Simulation summary

Formula; Symmetry; Method; Mean electron mass [electron masses]
GaSnO2Cl; P21/m, monoclinic; r2SCAN+rVV10; 1.30